amorphous Si77B23 oxynitride with 45% N
functional: r²SCAN+rVV10
remark: a learned potential made the glass
gravimetric density: 2.543 g cm⁻³
Young's modulus of elasticity: 127 GPa
average cation CN: 3.76
mean nearest-neighbour bond distance: 1.634 Å
energy of formation ΔEf: -1.93 eV/atom

infinite-layer CaCuO₂
functional: r²SCAN
volumetric mass density: 4.84 g cm⁻³
ΔE vs. competing phases: 8 meV per atom
cohesive energy Ec: 4.92 eV/atom

copper gold germanide CuAuGe (space group Cmcm, no. 63)
functional: r²SCAN
volumetric mass density: 11.82 g cm⁻³
ΔE vs. competing phases: 179 meV per atom
cohesive energy Ec: 3.59 eV/atom
Fermi-level density of states: 0.29 per eV per atom

glassy Si₀.₅₉Al₀.₄₁O₀.₇₃₅N₀.₇₀₆
functional: r²SCAN+rVV10
remark: a learned potential made the glass
gravimetric density: 2.922 g cm⁻³
Young's modulus of elasticity: 170.925 GPa
average cation CN: 4.069
mean nearest-neighbour bond distance: 1.757 Å
energy of formation ΔEf: -2.052 eV/atom